HfZrGa₂ [Amm2] | r²SCAN | average imaginary part of the interband relative permittivity (800–2500 nm): 23
TaAlCu4 [F-43m] | EAM (force field) | volume: 14 A^3/atom
In₂HfO₅ [Cmcm] | r²SCAN | bulk modulus B: 166 GPa
α-quartz SiO2 [P3221], C on Si's site next to interstitial F | r²SCAN (remark: C_Si–F_i(0) can rearrange into a lower defect; C_Si–F_i can rearrange into a lower defect; F_i can rearrange into a lower defect) | association energy (> 0 is attractive) for C_Si× + Fᵢ× -> (C_Si–Fᵢ)×: 0.99 eV